Computed values

langasite-type Sr3Al3TaSi2O14, electrons as charge carriers by HSE06+SOC => Seebeck coefficient α for a doping density of 1e+18/cm³ at 300 K -735 μV K⁻¹, Seebeck coefficient α for a doping density of 1e+19/cm³ at 300 K -537 μV K⁻¹, Seebeck coefficient α for a doping density of 1e+20/cm³ at 300 K -343 μV K⁻¹, Seebeck coefficient α for a doping density of 1e+21/cm³ at 300 K -157 μV K⁻¹
Pd3Bi2S2 (space group C2/m), holes by HSE06+SOC => Seebeck coefficient α for a doping density of 1e+18/cm³ at 300 K -5 μV K⁻¹, Seebeck coefficient α for a doping density of 1e+19/cm³ at 300 K -5 μV K⁻¹, Seebeck coefficient α for a doping density of 1e+20/cm³ at 300 K -5 μV K⁻¹, Seebeck coefficient α for a doping density of 1e+21/cm³ at 300 K -7 μV K⁻¹
CaAl4O7 (space group C2/c), electrons by HSE06+SOC => Seebeck coefficient α for a doping density of 1e+18/cm³ at 300 K -385 μV K⁻¹, Seebeck coefficient α for a doping density of 1e+19/cm³ at 300 K -196 μV K⁻¹, Seebeck coefficient α for a doping density of 1e+20/cm³ at 300 K -60 μV K⁻¹
Tl2Se3 (dithallium triselenide) (space group C2/c), electrons as charge carriers by HSE06+SOC => Seebeck coefficient α for a doping density of 1e+18/cm³ at 300 K -392 μV K⁻¹, Seebeck coefficient α for a doping density of 1e+19/cm³ at 300 K -209 μV K⁻¹, Seebeck coefficient α for a doping density of 1e+20/cm³ at 300 K -92 μV K⁻¹, Seebeck coefficient α for a doping density of 1e+21/cm³ at 300 K -39 μV K⁻¹
Sr3Ga2N4 (space group C2/c), p-type carriers by HSE06+SOC => Seebeck coefficient α for a doping density of 1e+18/cm³ at 300 K 518 μV K⁻¹, Seebeck coefficient α for a doping density of 1e+19/cm³ at 300 K 322 μV K⁻¹, Seebeck coefficient α for a doping density of 1e+20/cm³ at 300 K 149 μV K⁻¹, Seebeck coefficient α for a doping density of 1e+21/cm³ at 300 K 44 μV K⁻¹
Tl2Au2P2Se6 (space group C2/m), p-type carriers by HSE06+SOC => Seebeck coefficient α for a doping density of 1e+18/cm³ at 300 K 542 μV K⁻¹, Seebeck coefficient α for a doping density of 1e+19/cm³ at 300 K 348 μV K⁻¹, Seebeck coefficient α for a doping density of 1e+20/cm³ at 300 K 179 μV K⁻¹, Seebeck coefficient α for a doping density of 1e+21/cm³ at 300 K 44 μV K⁻¹
behierite (tantalum orthoborate), electrons as charge carriers by HSE06+SOC => Seebeck coefficient α for a doping density of 1e+18/cm³ at 300 K -802 μV K⁻¹, Seebeck coefficient α for a doping density of 1e+19/cm³ at 300 K -603 μV K⁻¹, Seebeck coefficient α for a doping density of 1e+20/cm³ at 300 K -405 μV K⁻¹, Seebeck coefficient α for a doping density of 1e+21/cm³ at 300 K -207 μV K⁻¹
Cs2Mg(H2P2O7)2·2H2O (space group P-1), holes by HSE06+SOC (remark: The holes are so heavy that they may hop rather than move in bands, which the calculation assumes) => Seebeck coefficient α for a doping density of 1e+18/cm³ at 300 K 782 μV K⁻¹, Seebeck coefficient α for a doping density of 1e+19/cm³ at 300 K 583 μV K⁻¹, Seebeck coefficient α for a doping density of 1e+20/cm³ at 300 K 384 μV K⁻¹, Seebeck coefficient α for a doping density of 1e+21/cm³ at 300 K 181 μV K⁻¹
SrSb2F12 (space group P-1), electrons as charge carriers by r²SCAN+SOC => Seebeck coefficient α for a doping density of 1e+18/cm³ at 300 K -458 μV K⁻¹, Seebeck coefficient α for a doping density of 1e+19/cm³ at 300 K -264 μV K⁻¹, Seebeck coefficient α for a doping density of 1e+20/cm³ at 300 K -100 μV K⁻¹
AgTeO3 (space group P2_1/m), p-type carriers by HSE06+SOC => Seebeck coefficient α for a doping density of 1e+18/cm³ at 300 K 644 μV K⁻¹, Seebeck coefficient α for a doping density of 1e+19/cm³ at 300 K 446 μV K⁻¹, Seebeck coefficient α for a doping density of 1e+20/cm³ at 300 K 253 μV K⁻¹, Seebeck coefficient α for a doping density of 1e+21/cm³ at 300 K 94 μV K⁻¹
LuBi3O6 (space group R-3), electrons as charge carriers by r²SCAN+SOC => Seebeck coefficient α for a doping density of 1e+18/cm³ at 300 K -623 μV K⁻¹, Seebeck coefficient α for a doping density of 1e+19/cm³ at 300 K -425 μV K⁻¹, Seebeck coefficient α for a doping density of 1e+20/cm³ at 300 K -234 μV K⁻¹, Seebeck coefficient α for a doping density of 1e+21/cm³ at 300 K -73 μV K⁻¹
HgAu2F8 (space group P4/mcc), electrons as charge carriers by HSE06+SOC => Seebeck coefficient α for a doping density of 1e+18/cm³ at 300 K -519 μV K⁻¹, Seebeck coefficient α for a doping density of 1e+19/cm³ at 300 K -322 μV K⁻¹, Seebeck coefficient α for a doping density of 1e+20/cm³ at 300 K -141 μV K⁻¹